DFT results

Formula & Space group & Method & Result \\
\hline
MoWN₂ & P3̄m1 & PBE & cell volume (12 atoms) 122.0 Å³; volume per atom 10.17 Å³ \\
TlCdSbTe & R3m & PBEsol & unit-cell volume (hexagonal axes) 427.1 Å³; number of atoms in the cell 12 \\
TiNbGe4 & F222 & SevenNet-0 (machine-learned potential) & unit-cell volume 393.9 Å³; number of formula units Z 4 \\
GaTlK₂Se₆ & Cm & MS1 & unit-cell volume (20 atoms) 613.4 Å³; volume per atom 30.67 Å³ \\
CdVTi & I4mm & PBEsol & cell volume (6 atoms) 97.52 Å³ \\
Ni2P & P-62m & r2SCAN & unit-cell volume 97.92 Å³; number of formula units Z 3 \\
ScGaTe2Se & Pnma & r²SCAN+rVV10 & unit-cell volume (Z = 4) 616.2 Å³ \\
SrAl3Ge2 & C2/m & r2SCAN & unit cell volume (156 atoms) 3465 Å³; volume per atom 22.21 Å³ \\
Be3P2 & P63/mmc & PBEsol & cell volume V 134.3 Å³; number of formula units Z 2 \\
Sn₂Cd₂AsSb₃ & C2 & LDA & cell volume V 506.9 Å³; number of atoms in the cell 16; volume per atom 31.68 Å³ \\
Ru₂Mn₂Cu₃CaO₁₂ & C2/m & r²SCAN+U & unit-cell volume 402.8 Å³; number of atoms in the cell 40 \\
cobalt monogermanide & Pnma & HSE06 & cell volume V (8 atoms) 100.4 Å³ \\
MnTa₃S₈ & R3̄m & rVV10 & unit cell volume (hexagonal axes) 717.9 Å³; number of atoms in the cell 36 \\
AlTi₄C₂S & P6̄m2 & rSCAN & cell volume 105.5 Å³; number of formula units Z 1 \\
BeZnCuAg₃Si₂Se₇S & P1 & r2SCAN & volume of the unit cell (Z = 1) 353.6 Å³ \\
GaRhZrMg & F4̄3m & r2SCAN & unit cell volume 271.6 Å³; number of atoms in the cell 16; volume per atom 16.98 Å³ \\
Sn₂SiO₆ & P4₂/mnm & r²SCAN+rVV10 & unit cell volume (Z = 2) 188.1 Å³; volume per atom 10.45 Å³ \\
K2AuBi & Cmcm & r²SCAN+rVV10 & unit cell volume 548.0 Å³; number of formula units Z 4 \\
GaMo₂ & I4/mmm & r2SCAN & conventional cell volume 91.68 Å³; number of formula units Z 2; volume per atom 15.28 Å³ \\
C₁₄H₁₃N₅OZn & P1̄ & r²SCAN+rVV10 & cell volume V (Z = 2) 642.6 Å³ \\
scandium(III) selenide & Immm & r2SCAN & unit cell volume (Z = 2) 245.9 Å³ \\
HfOSe & P2₁3 & PBE & volume of the conventional unit cell 199.2 Å³; number of atoms in the cell 12 \\
elpasolite NiNaRb₂F₆ & - & PBEsol & unit-cell volume (Z = 4) 579.7 Å³; volume per atom 14.49 Å³ \\
Sc₂PbTe₄ & R3̄m & r²SCAN+rVV10 & unit cell volume (hexagonal axes) 657.7 Å³; number of formula units Z 3 \\
Tl₃HSe₂O₈ & Cm & r2SCAN & conventional cell volume (28 atoms) 471.0 Å³ \\
CrAsTe₃ & C2/m & r²SCAN+rVV10 & unit cell volume (Z = 4) 546.8 Å³ \\
CdAgCuGeSe₂Te₂ & P1 & r2SCAN & volume of the conventional unit cell 219.2 Å³; number of formula units Z 1 \\
CeAuAl & Pnma & r2SCAN & unit-cell volume (Z = 4) 269.3 Å³ \\
NiY₂Si & Amm2 & r2SCAN & unit cell volume 171.1 Å³; number of formula units Z 2 \\
cubic perovskite yttrium orthoaluminate & - & PBE & conventional cell volume 51.03 Å³; number of atoms in the cell 5 \\
rock-salt indium(III) phosphide & - & M06-SX & cell volume V 162.3 Å³; number of formula units Z 4 \\
B2 ZnLa & - & r2SCAN & unit cell volume (Z = 1) 52.90 Å³ \\